First-principles data

AgZnNiF6 (C2/c, No. 15) by r2SCAN+U -> vibrational contribution to the entropy at 50 K 18.9 J/(mol K), vibrational contribution to the entropy at 100 K 64.8 J/(mol K), vibrational contribution to the entropy at 200 K 157.5 J/(mol K), vibrational contribution to the entropy at 298 K 230.4 J/(mol K), vibrational contribution to the entropy at 600 K 375.3 J/(mol K), vibrational contribution to the entropy at 1000 K 487.8 J/(mol K)
orthorhombic cesium tetrahydroaluminate (CsAlH4) by r²SCAN -> vibrational contribution to the entropy at 50 K 29.4 J/(mol K), vibrational contribution to the entropy at 100 K 59.4 J/(mol K), vibrational contribution to the entropy at 200 K 102.0 J/(mol K), vibrational contribution to the entropy at 298 K 133.2 J/(mol K), vibrational contribution to the entropy at 600 K 202.8 J/(mol K), vibrational contribution to the entropy at 1000 K 265.8 J/(mol K)
ScFeC2 (P4/nmm, No. 129) by r²SCAN -> vibrational contribution to the entropy at 50 K 2.0 J/(mol K), vibrational contribution to the entropy at 100 K 11.6 J/(mol K), vibrational contribution to the entropy at 200 K 40.8 J/(mol K), vibrational contribution to the entropy at 298 K 67.2 J/(mol K), vibrational contribution to the entropy at 600 K 125.2 J/(mol K), vibrational contribution to the entropy at 1000 K 173.2 J/(mol K)
distorted infinite-layer CaFeO2 by r2SCAN+U -> vibrational contribution to the entropy at 50 K 4.0 J/(mol K), vibrational contribution to the entropy at 100 K 18.8 J/(mol K), vibrational contribution to the entropy at 200 K 55.2 J/(mol K), vibrational contribution to the entropy at 298 K 85.6 J/(mol K), vibrational contribution to the entropy at 600 K 148.8 J/(mol K), vibrational contribution to the entropy at 1000 K 198.0 J/(mol K)